Simulation summary

rhombohedral AgBiSe2; r2SCAN meta-GGA; enthalpy of formation: -0.3 eV per atom [experiment: AgBiSe2 (P-3m1): formation enthalpy -94.1 kJ/mol, or -0.244 eV/atom (298 K, EMF)]
K3Sr3P2Sb [P-62m, No. 189]; mBEEF; cell volume per atom: 33 Å³/atom
Sr2AlV11O22 [Amm2]; r2SCAN+U shifted to the HSE06 gap; calculated absorption onset energy minus bandgap: 0.03 eV; absorption threshold for vertical transitions at α = 10 μm⁻¹: 1.52 eV; direct absorption coefficient at 589 nm: 33 per μm; limiting efficiency of a 0.5-micrometre-thick solar cell based on the direct absorption spectrum: 32.4 %
SrYO(BO3) [Pnma, No. 62]; r2SCAN meta-GGA; single-axis rms displacement u_rms (Sr, 0 K): 0.039 Å; single-axis rms displacement u_rms (Y, 0 K): 0.036 Å; single-axis rms displacement u_rms (B, 0 K): 0.053 Å; single-axis rms displacement u_rms (O, 0 K): 0.059 Å
Mo6Ni7 [R-3m, No. 166], ε_[1-100] = +1%, uniaxial; PET-OMAD-S (machine-learned potential); cell volume per atom: 13 Å³/atom
NiPtZn2 [I4/mmm]; r2SCAN meta-GGA; average QTAIM charge of Ni: 0.01 e; average QTAIM charge of Pt: -0.98 e; average QTAIM charge of Zn: 0.48 e
Ru3Co2Ni [P3m1, No. 156], (11-20) slab, film thickness 7.9 Å; GGA-PBEsol; electronic DOS in a window of about ±0.2 eV centered on the Fermi energy: 1.292 states/eV per atom; DOS spin polarization near E_F: -34.91 %; maximum spin magnetic moment on a single atom: 1.932 μB
P42/mnm MnF2(100) on Pm-3m SrTiO3(110); r2SCAN+rVV10; separation work: 1.59 J/m2; minimum distance across the interface d_min: 1.92 Å; interface dipole: 0.374 eV